First-principles data

1. LiF (lithium fluoride) (P6_3/mmc, No. 194): PET-OMat-S+D3(BJ) (machine-learned potential) unit-cell volume (4 atoms) 37.42 Å³, volume per atom 9.356 Å³
2. Ba3HfSn2O9 (barium hafnium tin oxide) (P4/mmm, No. 123): DFT-PBE unit-cell volume (15 atoms) 219.6 Å³
3. Sr24W7TeO48 (P-1, No. 2): r²SCANh unit-cell volume (80 atoms) 1138 Å³
4. InBBi2 (R3m, No. 160): DFT (LDA) unit-cell volume (hexagonal axes, 12 atoms) 315.8 Å³, volume per atom 26.32 Å³
5. Fe3AlGe2 (iron aluminum germanide) (Cmmm, No. 65): DFT-r2SCAN unit-cell volume 174.9 Å³, number of atoms in the cell 12, volume per atom 14.58 Å³
6. CdPbBi2 intermetallic (I-42d, No. 122): MS-B86bl unit-cell volume (Z = 4) 639.7 Å³
7. Sn3SbO4F3 (R3, No. 146): DFT-HSE06 unit-cell volume (hexagonal axes, 33 atoms) 619.9 Å³
8. Cs2Tl2Te2Se (C2/m): r²SCAN+rVV10 unit-cell volume 595.3 Å³, number of formula units Z 2
9. TaTi2C2N (P3m1, No. 156): vdW-DF3-opt2 unit-cell volume 61.60 Å³, number of formula units Z 1, volume per atom 10.27 Å³
10. Cr4BC (I422, No. 97): SevenNet-l3i5 (machine-learned potential) unit-cell volume 110.5 Å³, number of atoms in the cell 12, volume per atom 9.210 Å³
11. RuRh intermetallic (C2/m, No. 12): SevenNet-0 (machine-learned potential) unit-cell volume 112.8 Å³, number of atoms in the cell 8
12. LuCuNI (P3m1, No. 156): revPBE unit-cell volume (Z = 1) 84.67 Å³
13. TaTi3Zn2Si2 (tantalum titanium zinc silicide) (Fmm2, No. 42): DFT-PBEsol unit-cell volume 467.5 Å³, number of atoms in the cell 32, volume per atom 14.61 Å³
14. In2SnS (I-42d): r²SCAN+rVV10 unit-cell volume 489.6 Å³, number of atoms in the cell 16, volume per atom 30.60 Å³
15. rhombohedral graphite (C) (R-3m): r²SCAN+D4 unit-cell volume (hexagonal axes) 52.92 Å³, number of atoms in the cell 6, volume per atom 8.820 Å³
16. NiPdSi2 (nickel palladium silicide) (P4mm, No. 99): DFT-PBEsol unit-cell volume (4 atoms) 50.77 Å³
17. antiperovskite Ti3AlN: PET-OMAD-S (machine-learned potential) unit-cell volume (5 atoms) 68.20 Å³
18. TiAu3 intermetallic (Pmmn, No. 59): vdW-DF-cx unit-cell volume 132.8 Å³, number of atoms in the cell 8
19. Sr2RuC18H18Br6 (P-3, No. 147): r²SCAN+rVV10 unit-cell volume (Z = 1) 542.7 Å³, volume per atom 12.06 Å³
20. Zn2Fe3In6VO18 (P-62m, No. 189): r²SCAN+U unit-cell volume 354.3 Å³, number of formula units Z 1
21. ordered Sn0.5Ge0.5O2 (P-42_1m, No. 113): r²SCAN+rVV10 unit-cell volume 127.0 Å³, number of atoms in the cell 12
22. NaAlSn5 intermetallic (Cmc2_1, No. 36): r²SCAN+rVV10 unit-cell volume (Z = 4) 855.4 Å³, volume per atom 30.55 Å³
23. MgBe4Te4S (P3m1, No. 156): r²SCAN+rVV10 unit-cell volume (Z = 1) 225.2 Å³, volume per atom 22.52 Å³
24. Sc2NH (P3m1, No. 156): DFT-PBEsol unit-cell volume (Z = 1) 47.60 Å³